1. Zn₂NiY₃ [P2/m]: MACE-MPA-0 (machine-learned potential) B_0 62 GPa
2. scheelite-type lanthanum orthoarsenate: DFT-r2SCAN linear pressure coefficient of E_g 42.3 meV/GPa, theoretical hydrostatic deformation potential of the gap (dE_g/dlnV) -5.79 eV, theoretical volume deformation potential of the minimum direct band gap -5.79 eV, bulk modulus of elasticity 137 GPa
3. KTl2PbCl5 [Cmc21]: r2SCAN+rVV10 minimum Pb–Cl interatomic distance 2.83 Å, minimum K–Cl interatomic distance 2.94 Å, minimum Tl–Cl interatomic distance 3.05 Å
4. amorphous HfO2, Be on Hf's site, mean over sites: DFT-HSE06 (remark: this method missed its lab check; a learned potential made the glass) unrelaxed charge transition level from E_VBM, -1 → -2 in the -1 geometry 3.33 eV, energy separation from the vertical -1 → -2 level up to the conduction band edge 2.29 eV